Computed values

Pb7SnTe8(110) slab (space group #225), outermost layer half a plane of Pb4Te4, subsurface Pb3SnTe4; r2SCAN+rVV10; tensile surface stress averaged over directions: 0.1 N/m
SrHfPt(103) slab (space group #129), outermost layer Sr, subsurface HfPt; DFT-r2SCAN; tensile surface stress averaged over directions: 0.8 N/m
MnCo6Al5 (space group Cmmm), (001) surface, ending in half a plane of Al over 3 Co; DFT-r2SCAN; tensile surface stress averaged over directions: 3.1 N/m
CuP10 (space group P-1), (100) surface, ending in 4 P over 3 P; r2SCAN+rVV10; tensile surface stress averaged over directions: -0.2 N/m
rhombohedral HoOF(0001) slab, outermost layer F, subsurface Ho; DFT-r2SCAN (remark: 4f levels left out); tensile surface stress averaged over directions: 2.3 N/m
FeAl6(111) slab (space group #63), outermost layer Al, subsurface Al and Al; DFT-r2SCAN; tensile surface stress averaged over directions: 2.3 N/m
NbVO5(102) slab (space group #129), outermost layer O (out of VO3), subsurface O, half a plane of O, Nb, VO3, O, VO2 (out of VO3) and Nb; DFT-r2SCAN; tensile surface stress averaged over directions: 1.0 N/m
Y4Se2S (space group R-3m), (10-17) surface, ending in Y2Se over S; r2SCAN+rVV10; tensile surface stress averaged over directions: 1.1 N/m
Cu2Al3(11-20) slab (space group #164), outermost layer Cu2Al3, subsurface Cu2Al3; DFT-r2SCAN; tensile surface stress averaged over directions: 3.4 N/m
SrIrP(100) slab (space group #198), outermost layer Ir, subsurface Sr; DFT-r2SCAN; tensile surface stress averaged over directions: 0.7 N/m
LiBa2N(101) slab (space group #137), outermost layer Li, subsurface 2 Ba; r2SCAN+rVV10; tensile surface stress averaged over directions: 0.2 N/m
CoIn2(11-1) slab (space group #2), outermost layer In, subsurface Co; DFT-r2SCAN; tensile surface stress averaged over directions: 1.2 N/m
CaZn2Si2(101) slab (space group #139), outermost layer half a plane of Ca, subsurface Zn; DFT-r2SCAN; tensile surface stress averaged over directions: 1.0 N/m
SmCuSi(10-10) slab (space group #194), outermost layer half a plane of Sm, subsurface CuSi; DFT-r2SCAN; tensile surface stress averaged over directions: -0.1 N/m
SbF5(510) slab (space group #15), outermost layer F (out of 5 F), subsurface 2 F (out of 5 F), 3 F (out of 5 F), 2 Sb, 4 F (out of 5 F) and 5 F; r2SCAN+rVV10; tensile surface stress averaged over directions: -0.1 N/m
LaYSe3(101) slab (space group #62), outermost layer La (out of LaSe2), subsurface 2 Se (out of LaSe2) and Se; r2SCAN+rVV10; tensile surface stress averaged over directions: 0.3 N/m